Simulation summary

Formula	Space group	Case	Functional	Result
In7AlP8	F-43m	Al on In's site, site 4a at 0 0 0, in the growth that favours it most	r²SCAN+rVV10 with HSE06 band edges	E_f(q = 0, EF = E_VBM) -0.06 eV
BaIrSi3	I4mm	(112) surface	DFT-r2SCAN	E_surf 0.94 J m⁻²